RbAg2 [P6/mmm, No. 191] by r2SCAN+rVV10 -> total spin moment 0.00 μB/formula unit
Mg3Co4Ga [P4/mmm] by optB88-vdW+SOC (remark: another spin order may be lower) -> total magnetic moment 1.15 μB/formula unit
barium sulfite [P21/m, No. 11] by r2SCAN+rVV10 -> net moment 0.00 μB/formula unit
ZnMn2F6 [P42/mnm, No. 136] by r²SCAN -> net magnetic moment 0.00 μB/formula unit
Rb5Hf2Cl13 [C2/m, No. 12] by r²SCAN -> magnetic moment 0.00 μB/formula unit
Cs4AsH [Pmmm, No. 47] by HSE06 (remark: the magnetic order is undecided) -> net moment 1.25 μB/formula unit
Fe2Rh3O8 [C2/m, No. 12] by r2SCAN+U -> total magnetic moment 0.00 μB per formula unit
TbReCo [P3m1, No. 156] by r²SCAN (remark: 4f moments left out) -> net moment per formula unit 0.00 μB